B2PSb (space group No. 122)
functional: PBEsol+D3(BJ)
mean atomic volume: 14.0 A^3/atom

Sc2Ir (space group No. 227), Hf_Sc defect (6-fold site), 1 out of 16
functional: TM
mean density of states in a window of roughly ±0.4 eV centred on EF: 0.794 states/eV per atom

OsCl2F2 (space group Cmmm)
functional: r2SCAN+rVV10
elastic constant C44: 20.1 GPa
elastic constant C55: 20.2 GPa
elastic constant C66: 16.4 GPa

HfTiNi2Si2 (space group No. 160)
functional: MACE-MPA-0 (machine-learned potential)
elastic constant C44: 71.14 GPa
νH: 0.290
longitudinal wave velocity of the polycrystalline aggregate: 5.887 km s⁻¹
polycrystalline transverse sound velocity: 3.203 km s⁻¹
θD from elastic constants: 429.1 K

Sr5Al2Sb6 (space group No. 62), Se_Sb defect, Wyckoff position 8d at (0.17, 0.56, 0.17), chemical potential limit that minimizes the defect formation energy
functional: r2SCAN+rVV10 with HSE06 band edges
remark: further charges may be stable
energy of defect formation with the Fermi level at the gap centre: 1.15 eV

YScAu6 (space group No. 25), (010) surface, half a plane of ScAu termination above 2 Au
functional: r2SCAN meta-GGA
electron work function: 3.99 eV

Co2As2O7 (space group Cm)
functional: r2SCAN+U
VB1–VB2 splitting in the spin channel of the VBM: 0.00 eV

MnCoGa (space group No. 62)
functional: r2SCAN meta-GGA
highest magnetic moment on any atom: 3.47 μ_B
magnetisation μ0M: 0.00 T
abs((N_↑ − N_↓)/(N_↑ + N_↓)) at EF: 0.00 %
magnetic energy difference ΔE = E_other − EFM (lowest-energy other order): -34 meV per magnetic atom

MgPdSn (space group No. 62)
functional: r2SCAN meta-GGA
reflectivity at 450 nm: 47 %
reflectivity at 550 nm: 58 %
reflectivity at 633 nm: 66 %
reflectivity at 650 nm: 67 %

Au4InBi (space group No. 63)
functional: r2SCAN meta-GGA
Fermi-level density of states: 0.30 per eV per atom

Ag2PbOsCl8 (space group No. 10)
functional: r2SCAN+rVV10
net magnetic moment of the monolayer: 2 μB per formula unit
layer thickness d (between outermost atomic centres): 3.08 Å
d_interlayer (bulk): 5.43 Å
distance of closest approach between atoms of different layers: 3.44 Å

V2AuGa (space group No. 123)
functional: r2SCAN meta-GGA
formation energy from the elements: -0.29 eV atom⁻¹

CoFeP4O12 (space group No. 15)
functional: r2SCAN+U shifted to the HSE06 gap
refractive index at 589 nm for light polarized almost perpendicular to the bc plane: 1.64
refractive index n along [010] at λ = 589 nm: 1.65
n(589 nm) at 8° from c: 1.67

Rb3Rh2O4 (space group No. 63)
functional: r2SCAN meta-GGA
electron occupation of the 4p subshell per rubidium atom: 5.9
centroid of the occupied Rb 4p PDOS (E_VBM = 0): -11.11 eV
electron occupation of the 4d subshell per rhodium atom: 7.5
centroid of the occupied Rh 4d PDOS (E_VBM = 0): -2.48 eV
electron occupation of the 2p subshell per oxygen atom: 5.0
centroid of the occupied O 2p PDOS (E_VBM = 0): -3.54 eV

TaZnGaSi (space group No. 119)
functional: HSE06 hybrid DFT
mean atomic volume: 15.0 A^3/atom

NiPd9Zn2 (space group No. 123)
functional: r2SCAN meta-GGA
net spin moment: 0.20 Bohr magnetons per atom

HgGeSe (space group No. 12)
functional: r2SCAN + spin-orbit coupling
remark: The undoped crystal's own electrons and holes change the coefficient by 10 μV/K or more up to 10²⁰ per cm³ at 300 K, up to 10²⁰ at 600 K and up to 10²⁰ at 900 K, and the second set's often at heavier doping and lower temperature too. Those values, of which some even have their sign reversed, hang on the overlap, and on giving electrons and holes the same relaxation time. r2SCAN can close a real gap. HSE06 gives these bands no gap
S (undoped, 300 K): -19 μV K⁻¹
S (undoped, 600 K): -31 μV K⁻¹
S (undoped, 900 K): -40 μV K⁻¹

CaPbF6 (space group Fm-3m)
functional: r2SCAN meta-GGA
mean atomic volume: 20.0 A^3/atom

CuNi3Sn2Sb (space group No. 8), (010) surface, t_film = 6.0 Å
functional: HSE06 hybrid DFT
electron work function: 4.50 eV

MnCo8 (space group No. 139)
functional: DFT (PBEsol)
minority-spin transport electron-phonon coupling constant: 0.93

MgTe (space group R3m), electrons
functional: HSE06 + spin-orbit coupling
absolute Seebeck coefficient S(T = 600 K) at doping level N = 1e+18 cm⁻³: -370 μV K⁻¹
absolute Seebeck coefficient S(T = 600 K) at doping level N = 1e+19 cm⁻³: -185 μV K⁻¹
absolute Seebeck coefficient S(T = 600 K) at doping level N = 1e+20 cm⁻³: -93 μV K⁻¹

K4HgP2 (space group No. 166)
functional: r2SCAN+rVV10
mh (∥ ab): 2.9 m_0
c-axis hole mass mh,c: 16 m_0

Ca3Ga2O6 (space group No. 139)
functional: r2SCAN meta-GGA
effective mass of electrons in the (001) plane: 0.33 m_0
electron effective mass along c: 1.1 m_0

Pt8PdAl2 (space group No. 12)
functional: DFT (PBEsol)
mean density of states in a window of roughly ±0.4 eV centred on EF: 0.726 states/eV per atom
isotropic shear modulus μ (Hill approximation): 76.05 GPa
E_VRH: 206.9 GPa
νH: 0.360
longitudinal wave velocity of the polycrystalline aggregate: 4.435 km s⁻¹
polycrystalline transverse sound velocity: 2.074 km s⁻¹